First-principles data

Formula & Space group & Method & Result \\
\hline
AsCa$_2$PPb$_2$ & #99 & PBEsol & cell volume 163.7 Å³; number of atoms in the cell 6 \\
Ni$_5$PtZn$_2$ & #139 & r²SCAN & cell volume 188.6 Å³; number of formula units Z 2 \\
GeMgP$_2$ & #29 & r²SCAN & cell volume 706.2 Å³; number of atoms in the cell 32; volume per atom 22.07 Å³ \\
BiPbRb & #186 & r²SCAN+D3(BJ) & cell volume 249.9 Å³; number of atoms in the cell 6 \\
HgSTeZn & #156 & PET-MAD-S 1.6 (machine-learned potential) & cell volume 108.9 Å³; number of atoms in the cell 4 \\
Cd$_2$SSe & #156 & Stillinger-Weber (force field) & cell volume 104.9 Å³; number of formula units Z 1; volume per atom 26.23 Å³ \\
CuIrLa & #62 & r²SCAN & cell volume (Z = 4) 237.2 Å³; volume per atom 19.77 Å³ \\
TaMoO4 & Cmmm & r²SCAN & cell volume 142.1 Å³; number of formula units Z 2 \\
tetragonal Br$_5$CsPb$_2$ & - & r²SCAN+rVV10 & cell volume 1071 Å³; number of formula units Z 4; volume per atom 33.46 Å³ \\
AlAsIn$_2$P$_2$ & #119 & PBE+D3 & cell volume (Z = 2) 299.8 Å³ \\
Mg2Ti2Ir3 & R-3m & r²SCAN & cell volume (hexagonal axes) 350.9 Å³; number of formula units Z 3 \\
AgCdLiS$_3$SeSi & #1 & PET-OMAD-S+D3(BJ) (machine-learned potential) & cell volume (8 atoms) 165.6 Å³ \\
AmBaF$_5$ & #15 & r²SCAN & cell volume 449.4 Å³; number of formula units Z 4 \\
BeTe$_4$Zn$_3$ & #115 & r²SCAN & cell volume (8 atoms) 216.3 Å³; volume per atom 27.04 Å³ \\
SnTi$_3$ & #63 & r²SCAN & cell volume (16 atoms) 288.8 Å³; volume per atom 18.05 Å³ \\
Br$_3$ClH$_4$Sr$_4$ & #107 & PET-OMat-S (machine-learned potential) & cell volume 524.4 Å³; number of formula units Z 2 \\
Br$_2$Cs$_2$I$_4$Sn & #12 & r²SCAN+rVV10 & cell volume 734.0 Å³; number of atoms in the cell 18; volume per atom 40.78 Å³ \\
O3-CoNaO$_2$ & - & PET-OMat-S (machine-learned potential) & cell volume (hexagonal axes, Z = 3) 115.4 Å³ \\
Br$_3$Cl$_3$K$_2$Te & #8 & HSE06 & cell volume (Z = 2) 608.2 Å³ \\
Ba$_3$O$_6$Ti$_2$ & #139 & PBEsol & cell volume (22 atoms) 336.6 Å³ \\
Ag$_2$Cl$_6$Ni & #12 & r²SCAN+U & cell volume 434.5 Å³; number of atoms in the cell 18; volume per atom 24.14 Å³ \\
CrFeIr$_2$ & #10 & PBEsol & cell volume 99.50 Å³; number of atoms in the cell 8 \\
Tl3OAt & P63/mmc & r²SCAN & cell volume 306.8 Å³; number of formula units Z 2; volume per atom 30.68 Å³ \\
SnTe & #187 & LDA & cell volume (2 atoms) 59.53 Å³ \\